First-principles data

We ran DFT-PBE on WFe₂Al (Fm3̄m, no. 225) (remark: other calculations of this phase find no net moment) and found that its magnetic moment is 0.88 μB/formula unit.
We ran DFT-r2SCAN on inverse Heusler Mn2CoSi (F-43m) and found that its magnetic moment is 3.0 μB/formula unit.
We ran DFT-PBE on Cr₅FeSe₃Te₃ (P3m1, no. 156) (remark: another spin order may be lower) and found that its magnetic moment is 17.87 μB/formula unit.
We ran DFT-r2SCAN on Sc₃NbN₄ (P2/c, no. 13) and found that its magnetic moment is 0.00 μB/formula unit.
We ran r2SCAN+rVV10 on InGa₃Sb₂As₂ (C2, no. 5) and found that its magnetic moment is 0.00 μB/formula unit.
When Fe₄IrPd₃ (P4/mmm, no. 123) is calculated with DFT-r2SCAN (remark: another spin order may be lower), the magnetic moment is 14.48 μB/formula unit.
When Ir₁₁Pt₂HgSn₁₂Bi₂ (R3̄m, no. 166) is calculated with DFT-r2SCAN, the magnetic moment is 0.00 μB/formula unit.
We ran DFT-r2SCAN on MgPt4Ni2Pd2 (Imm2) (remark: another spin order may be lower) and found that its magnetic moment is 2.84 μB/formula unit.
When K₃Cu₄Fe₂S₆ (C2/m, no. 12) is calculated with DFT-r2SCAN, the magnetic moment is 0.00 μB/formula unit.
When Tl₂MnSiTe₄ (I4̄2m, no. 121) is calculated with rSCAN, the magnetic moment is 0.00 μB/formula unit.
We ran PBEsol+SOC on FeCoAl₄O₈ (F4̄3m, no. 216) (remark: not the ground state) and found that its magnetic moment is 7.00 μB/formula unit.
When Ir₈B₈I (C2/m, no. 12) is calculated with DFT-r2SCAN, the magnetic moment is 0.00 μB/formula unit.
We ran r2SCAN+U+rVV10 on cobalt(IV) oxide (P4̄m2, no. 115) and found that its magnetic moment is 0.00 μB/formula unit.
We ran r2SCAN+rVV10 on CeNb₂Sb₄ (C2/m, no. 12) and found that its magnetic moment is 0.00 μB/formula unit.
When RbZnAuS2 (Cmme) is calculated with DFT-r2SCAN, the magnetic moment is 0.00 μB/formula unit.
When TlAg3Te2 (Pm) is calculated with DFT-PBE, the magnetic moment is 0.00 μB/formula unit.